Computed values

orthorhombic BaLaNiSe3 (Cmcm) by r2SCAN+rVV10 => magnetic moment per formula unit 0.00 μB
hexagonal Zr5CdBi3 (P63/mcm) by DFT-r2SCAN => magnetic moment per formula unit 0.00 μB